AcAs (Fm3̄m) / r²SCAN + SOC / valence-band spin-orbit splitting Δ_SO 0.44 eV / spin splitting of the valence band 0.00 meV / valence-band spin-splitting coefficient α 0.00 eV Å / energy separation of the spin-split conduction bands 0.00 meV / coefficient α of the linear-in-k spin splitting in the conduction band 0.00 eV Å
LiIn3As2Se2 (P-4m2) / r²SCAN + SOC / valence-band spin-orbit splitting Δ_SO 0.33 eV / spin splitting of the valence band 0.00 meV / valence-band spin-splitting coefficient α 0.17 eV Å / energy separation of the spin-split conduction bands 0.00 meV
ScCuSe₂ (P2₁/c) / r²SCAN + SOC / valence-band spin-orbit splitting Δ_SO 0.24 eV / spin splitting of the valence band 0.00 meV / valence-band spin-splitting coefficient α 0.00 eV Å / energy separation of the spin-split conduction bands 0.00 meV / coefficient α of the linear-in-k spin splitting in the conduction band 0.00 eV Å
Mg₂CaAsP (P3m1) / r²SCAN + SOC / valence-band spin-orbit splitting Δ_SO 0.19 eV / spin splitting of the valence band 0.00 meV / valence-band spin-splitting coefficient α 0.09 eV Å / energy separation of the spin-split conduction bands 0.00 meV
ordered InAs₀.₅P₀.₅ (P4̄m2) / r²SCAN + SOC / valence-band spin-orbit splitting Δ_SO 0.22 eV / spin splitting of the valence band 0.00 meV / energy separation of the spin-split conduction bands 0.00 meV
Cs₃SbCl₂F₆ (C2/m) / r²SCAN + SOC / valence-band spin-orbit splitting Δ_SO 0.11 eV / spin splitting of the valence band 0.00 meV / valence-band spin-splitting coefficient α 0.00 eV Å / energy separation of the spin-split conduction bands 0.00 meV / coefficient α of the linear-in-k spin splitting in the conduction band 0.00 eV Å
MgLa₆Ge₂Se₁₄ (P3) / r²SCAN + SOC / valence-band spin-orbit splitting Δ_SO 0.43 eV / spin splitting of the valence band 0.00 meV / valence-band spin-splitting coefficient α 0.07 eV Å / energy separation of the spin-split conduction bands 5 meV
GaSrSiH (P3m1) / r²SCAN + SOC / valence-band spin-orbit splitting Δ_SO 0.088 eV / spin splitting of the valence band 6 meV / energy separation of the spin-split conduction bands 0.00 meV / coefficient α of the linear-in-k spin splitting in the conduction band 0.22 eV Å
ordered Cd₀.₅Zn₀.₅S (Pna2₁) / r²SCAN + SOC / valence-band spin-orbit splitting Δ_SO 0.050 eV / spin splitting of the valence band 0.00 meV / energy separation of the spin-split conduction bands 0.00 meV